{"compound": "BaCuScS3", "space_group": "Cmcm", "method": "AMSET without the carriers' screening of phonons (r²SCAN's bands fitted to HSE06's, with spin-orbit coupling)", "share of polar phonons in the pure crystal's scattering of holes at 600 K [%]": 99, "ratio of the best axis's peak power factor with holes at 600 K by AMSET to the worst axis's at that doping": 4.0, "peak power factor with holes at 600 K by AMSET along the best axis [μW/(cm K²)]": 7.7, "conductivity with 10¹⁹ holes per cm³ at 600 K by AMSET [S/cm]": 10, "mobility with 10¹⁹ holes per cm³ at 600 K by AMSET [cm²/(V s)]": 6}